{"formula": "SrSiTeO₆", "sg": "P312, trigonal", "xc": "r2SCAN", "volume of the unit cell (Z = 1) [Å³]": 115.6, "volume per atom [Å³]": 12.84}
{"formula": "Ir₃RbCs₂S₆", "sg": "Cm, monoclinic", "xc": "PET-MAD-S 1.6 (machine-learned potential)", "unit-cell volume (Z = 2) [Å³]": 531.4}
{"formula": "B1 lead(II) telluride", "xc": "PET-OMat-S (machine-learned potential)", "cell volume [Å³]": 283.9, "number of formula units Z": 4}
{"formula": "fluorite cadmium(II) fluoride", "sg": "Fm3̄m, cubic", "xc": "r²SCAN+rVV10", "volume of the unit cell (Z = 4) [Å³]": 154.4, "volume per atom [Å³]": 12.87}
{"formula": "TaSn3S5Te3", "sg": "P3m1", "xc": "SCAN+rVV10", "unit cell volume (Z = 1) [Å³]": 295.4}
{"formula": "HfGeO4", "sg": "Pmn21", "xc": "CHGNet 0.3.0 (machine-learned potential)", "unit-cell volume (Z = 2) [Å³]": 134.4, "volume per atom [Å³]": 11.20}
{"formula": "AlPt₅P", "sg": "P4/mmm, tetragonal", "xc": "OFR2", "unit cell volume [Å³]": 103.9, "number of formula units Z": 1}
{"formula": "AgAsSe₂", "sg": "R3̄m, rhombohedral", "xc": "RPBE", "unit cell volume (hexagonal axes) [Å³]": 272.2, "number of atoms in the cell": 12}
{"formula": "CuLiS₂", "sg": "Cccm, orthorhombic", "xc": "r2SCAN", "volume of the unit cell (16 atoms) [Å³]": 255.7}
{"formula": "rhombohedral bismuth", "xc": "SevenNet-l3i5 (machine-learned potential)", "unit cell volume (hexagonal axes) [Å³]": 221.4, "number of atoms in the cell": 6}
{"formula": "La5Se5S", "sg": "C2/m", "xc": "r²SCAN+rVV10", "unit cell volume [Å³]": 656.0, "number of formula units Z": 2}
{"formula": "InBN₂", "sg": "P6̄m2, hexagonal", "xc": "vdW-DF-cx", "unit cell volume (Z = 1) [Å³]": 59.02, "volume per atom [Å³]": 14.75}
{"formula": "Na2TiS3", "sg": "C2/m", "xc": "rev-vdW-DF2", "unit cell volume [Å³]": 464.6, "number of formula units Z": 4, "volume per atom [Å³]": 19.36}
{"formula": "Al2S3", "sg": "P3m1", "xc": "r²SCAN+D3(BJ)", "unit cell volume (Z = 1) [Å³]": 96.82, "volume per atom [Å³]": 19.36}
{"formula": "Mn3Co4Pb", "sg": "I4/mmm", "xc": "r²SCAN+rVV10", "conventional cell volume [Å³]": 201.3, "number of formula units Z": 2}
{"formula": "tetragonal beta-bismuth(III) oxide", "xc": "MS2", "cell volume V [Å³]": 336.3, "number of atoms in the cell": 20}
{"formula": "NbIn₃P₂Cl₂", "sg": "Fmm2, orthorhombic", "xc": "rev-vdW-DF2", "conventional cell volume [Å³]": 805.1, "number of formula units Z": 4}
{"formula": "LaPtAl", "sg": "P-62m", "xc": "r2SCAN", "cell volume (9 atoms) [Å³]": 196.7, "volume per atom [Å³]": 21.85}
{"formula": "Al₂Tc", "sg": "P1̄, triclinic", "xc": "r2SCAN", "unit cell volume (Z = 4) [Å³]": 170.6}
{"formula": "PtSr₂H₆", "sg": "Cmce, orthorhombic", "xc": "r2SCAN", "unit cell volume (36 atoms) [Å³]": 434.9, "volume per atom [Å³]": 12.08}
{"formula": "C₆H₁₂N₂O₄", "sg": "P1̄, triclinic", "xc": "rVV10", "volume of the conventional unit cell [Å³]": 195.3, "number of formula units Z": 1}
{"formula": "MgTiAu4", "sg": "Cmmm", "xc": "PBEsol", "cell volume (Z = 2) [Å³]": 200.1}
{"formula": "ScYB₄", "sg": "Pmmm, orthorhombic", "xc": "r2SCAN", "volume of the unit cell [Å³]": 66.95, "number of formula units Z": 1, "volume per atom [Å³]": 11.16}
{"formula": "Cs2HgTe", "sg": "Fm-3m", "xc": "r2SCAN", "conventional cell volume (16 atoms) [Å³]": 728.5, "volume per atom [Å³]": 45.53}
{"formula": "K3BiO", "sg": "P1", "xc": "r2SCAN", "volume of the conventional unit cell [Å³]": 503.7, "number of formula units Z": 3}
{"formula": "Al₂GaIn₃Sb₆", "sg": "Pmm2, orthorhombic", "xc": "r2SCAN", "conventional cell volume [Å³]": 385.6, "number of atoms in the cell": 12}
{"formula": "CaTe₂O₅", "sg": "P2₁/c, monoclinic", "xc": "r²SCAN+rVV10", "unit cell volume [Å³]": 528.6, "number of formula units Z": 4}
{"formula": "Sn₂Ir₂La", "sg": "I4/mmm, tetragonal", "xc": "PBEsol", "conventional cell volume (10 atoms) [Å³]": 215.6}
{"formula": "Pb₂CsI₅", "sg": "Cmmm, orthorhombic", "xc": "r²SCAN+rVV10", "cell volume [Å³]": 740.3, "number of formula units Z": 2}
{"formula": "rock-salt TiN", "sg": "Fm-3m", "xc": "LDA", "unit cell volume (Z = 4) [Å³]": 72.98}
{"formula": "ordered Sn₀.₆₂₅Si₀.₃₇₅", "sg": "R3m, rhombohedral", "xc": "GFN1-xTB (tight binding)", "volume of the conventional unit cell (hexagonal axes, 24 atoms) [Å³]": 696.4}
{"formula": "CuAg₂PSe₄", "sg": "I4̄, tetragonal", "xc": "r2SCAN", "unit-cell volume [Å³]": 373.1, "number of formula units Z": 2, "volume per atom [Å³]": 23.32}